{"compound": "Ba₂FeTaO₆", "space_group": "P4/mmm", "method": "DFT-PBE", "remark": "not the ground state", "volume of the unit cell (10 atoms) [Å³]": 137.6}
{"compound": "Li4ClF3", "space_group": "Pm-3m", "method": "DFT-PBE", "volume of the unit cell [Å³]": 87.47, "number of formula units Z": 1, "volume per atom [Å³]": 10.93}
{"compound": "PdO₂", "space_group": "P3̄m1", "method": "rev-vdW-DF2", "volume of the unit cell (Z = 1) [Å³]": 34.59, "volume per atom [Å³]": 11.53}
{"compound": "CdIn₂Se₄", "space_group": "I422", "method": "r²SCAN+D3(BJ)", "volume of the unit cell [Å³]": 368.6, "number of formula units Z": 2}
{"compound": "TaCoGe", "space_group": "F4̄3m", "method": "DFT (LDA)", "volume of the unit cell (12 atoms) [Å³]": 175.4}
{"compound": "Ni₂Si", "space_group": "Fm3̄m", "method": "DFT-r2SCAN", "volume of the unit cell (Z = 4) [Å³]": 145.8, "volume per atom [Å³]": 12.15}
{"compound": "Ca₅Pt₄", "space_group": "C2/m", "method": "DFT-r2SCAN", "volume of the unit cell [Å³]": 429.8, "number of formula units Z": 2}
{"compound": "LiPd₃", "space_group": "Pm3̄m", "method": "DFT-PBEsol", "volume of the unit cell [Å³]": 55.52, "number of atoms in the cell": 4}
{"compound": "RhZnSb", "space_group": "R-3m", "method": "r²SCAN+rVV10", "volume of the unit cell (hexagonal axes, 18 atoms) [Å³]": 325.1}
{"compound": "KNdTe₂", "space_group": "R3̄m", "method": "DFT-HSE06", "volume of the unit cell (hexagonal axes, 12 atoms) [Å³]": 454.1, "volume per atom [Å³]": 37.84}
{"compound": "HgZnGe₂P₄", "space_group": "I4̄2m", "method": "DFT-HSE06", "volume of the unit cell [Å³]": 338.9, "number of formula units Z": 2}
{"compound": "Ba4Se3S", "space_group": "Pm-3m", "method": "PET-OMAD-S (machine-learned potential)", "volume of the unit cell [Å³]": 276.0, "number of atoms in the cell": 8, "volume per atom [Å³]": 34.50}